According to r²SCAN, Ti4Mn3Ru (P4/mmm) has a site moments (Ru) of 0.14 μB.
At the r²SCAN level, Zr2Ni2In (P42/mnm) shows a field gradient Vzz (Ni) of 4.41 ×10²¹ V/m², a field gradient's asymmetry (Ni) of 0.73, a quadrupole coupling size (Ni) of 17.3 MHz, a highest NQR line (Ni) of 9.36 MHz, a field gradient Vzz (In) of 11.3 ×10²¹ V/m² and a field gradient's asymmetry (In) of 0.00.